DFT results

formula & symmetry & theory & result \\
\hline
SnBiAs2 & R3m & r2SCAN+rVV10 & volume of the unit cell (hexagonal axes) 319.3 Å³; number of formula units Z 3 \\
SnSi3 & P-3m1 & PET-OMAD-S (machine-learned potential) & volume of the unit cell 186.0 Å³; number of formula units Z 2; volume per atom 23.25 Å³ \\
Pb$_{3}$S$_{3}$SeZn & Pm & PBEsol & volume of the unit cell (Z = 1) 235.3 Å³ \\
InS$_{4}$Sb & P2/m & LDA & volume of the unit cell 128.7 Å³; number of formula units Z 1; volume per atom 21.45 Å³ \\
CuNi$_{2}$O$_{3}$ & Cmmm & MACE-MPA-0 (machine-learned potential) & volume of the unit cell 228.6 Å³; number of atoms in the cell 24; volume per atom 9.525 Å³ \\
MgO$_{3}$Ti & Imma & CHGNet 0.3.0 (machine-learned potential) & volume of the unit cell 208.6 Å³; number of atoms in the cell 20; volume per atom 10.43 Å³ \\
C$_{2}$HfZr & P4/mmm & PET-OMat-S (machine-learned potential) & volume of the unit cell 51.17 Å³; number of formula units Z 1 \\
AlCuMn$_{2}$ & Pmmm & PBEsol & volume of the unit cell 49.55 Å³; number of atoms in the cell 4 \\
KRbNa2S2 & P4mm & r2SCAN & volume of the unit cell 161.0 Å³; number of formula units Z 1; volume per atom 26.84 Å³ \\
CuIrTi$_{4}$ & P4/mmm & r2SCAN & volume of the unit cell 92.03 Å³; number of atoms in the cell 6 \\
As$_{2}$CdO$_{7}$Ra & P$\bar{1}$ & r2SCAN & volume of the unit cell 334.2 Å³; number of formula units Z 2 \\
AlCo$_{4}$GaZr$_{4}$ & C2/m & MACE-MPA-0 (machine-learned potential) & volume of the unit cell (20 atoms) 319.4 Å³; volume per atom 15.97 Å³ \\